DFT results

r2SCAN meta-GGA gives Y2BeO4 [I4/mmm, tetragonal] a B0 of 202 GPa. r2SCAN+SOC gives electrons as charge carriers in Lu(SeO3)F [P21/m, monoclinic] a maximum PF/τ at 300 K of 6.2 ×10¹⁰ W/(m K² s), a maximum PF/τ at 600 K of 16 ×10¹⁰ W/(m K² s) and a maximum PF/τ at 900 K of 26 ×10¹⁰ W/(m K² s). r2SCAN meta-GGA predicts that Sc3AlO [Cmcm] has a CIELAB lightness of 72, an a* coordinate in CIELAB color space of 1, a yellowness (b*) of 1 and a chroma (C*ab) of 1. HSE06 hybrid DFT predicts that Na6Cd2O2(O2)3 [R3m, rhombohedral] has a calculated minimum direct band gap of 1.57 eV and a calculated band gap including spin-orbit coupling of 1.56 eV. r2SCAN+rVV10 gives C7H3Cl2NO4 [P-1, triclinic] an average electron effective mass of 4.20 m0. Experimentally, Sm2O3 (cubic, Mn2O3 type, Ia-3) has a thermal conductivity of 2.07 W/(m K). r2SCAN meta-GGA predicts that Sm2O3 [P-3m1, trigonal] (300 K) has a lattice thermal conductivity κL in the a direction of 5.7 W m⁻¹ K⁻¹, a κ_lat (b axis) of 5.7 W m⁻¹ K⁻¹ and a lattice thermal conductivity κl in the c direction of 5.5 W m⁻¹ K⁻¹. r2SCAN meta-GGA predicts that SrAg2Ga2 [I4/mmm, tetragonal] has a volume of 21.9 A^3/atom. r2SCAN meta-GGA predicts that ScPt [Cmcm, orthorhombic] has a small-sphere absorption in water over the 400–700 nm range of 16 μm²/μm³ and a small-sphere absorption in water over the 700–1350 nm range of 7.1 μm²/μm³. Measurements on CuGaS2 (gallite, I-42d) find a density of 4.35 g/cm³ (calculated from X-ray cell). r2SCAN meta-GGA gives CuAu-ordered CuGaS2 [P-4m2, tetragonal] a theoretical density of 4.415 g/cm^3, a ⟨dNN⟩ of 2.288 angstrom, an a of 3.717 angstrom and a c lattice constant of 5.373 angstrom. When PbTe (Fm-3m) is measured, a = 6.46 Å (cubic, 298 K). PBE+D3 predicts that rock-salt PbTe [Fm-3m, cubic] has an a of 6.470 angstrom. r2SCAN meta-GGA predicts that Tl2TiW3O12 [R-3m, rhombohedral] has an avg. Bader charge (Tl) of 0.88 e, an avg. Bader charge (Ti) of 2.40 e, an avg. Bader charge (W) of 3.19 e and an avg. Bader charge (O) of -1.14 e. r2SCAN meta-GGA gives Sm3RuO7 [Amm2, orthorhombic] (remark: 4f levels left out) a convex hull distance ΔE_hull of 0.0 meV per atom, a theoretical density of 7.43 g/cm^3 and a net magnetisation without the 4f contribution of 0.00 μB per formula unit.